Computed values

hybrid DFT (HSE06) predicts that Ti(i) in a-O-W (25 at.% W, balance O) (site average) (remark: this method failed its lab check; a learned potential made the glass; only 1 of 6 sites gave a value) has an effective on-site correlation energy U at charge +3 of 0.36 eV.

hybrid DFT (HSE06) predicts that Ti(La) in a-O-La-Al (20 at.% La and 20 at.% Al, balance O) (site average) (remark: this method failed its lab check; a learned potential made the glass) has an effective on-site correlation energy U at charge 0 of 1.14 eV.

hybrid DFT (HSE06) gives H(i) in a-O-Al-Si (25 at.% Al and 12.5 at.% Si, balance O) (site average) (remark: this method failed its lab check; a learned potential made the glass; HSE06 spreads holes too much in silica) an effective on-site correlation energy U at charge 0 of -2.88 eV.